Simulation summary

zirconium titanium niobium antimonide (ZrTiNbSb) (I4/mmm) | WC (remark: doubtful: it includes the strain energy of another functional's geometry) | energy of mixing from Ti2NbSb and Zr2NbSb in the P4/mmm structure 31.54 meV/atom
cubic ZnGa2O4 (110)/cubic NiAl (110) | r2SCAN+rVV10 (remark: an idealized interface; this method failed its lab check) | inverse interface capacitance with relaxed ions 0.1 m²/F | added equivalent oxide thickness with relaxed ions 0.0 Å
lanthanum iridium zinc germanide (La2IrZn3Ge4) (P-4m2) | r²SCAN | absorption of a small sphere in water (400 to 700 nm) 16 μm²/μm³ | absorption of a small sphere in water (700 to 1350 nm) 4.5 μm²/μm³
CrAgTeO6 (Cc) | r²SCAN | energy above hull 59 meV/atom | cohesive energy 4.04 eV/atom | density 5.91 g/cm³ | formation energy with spin-orbit coupling -1.178 eV/atom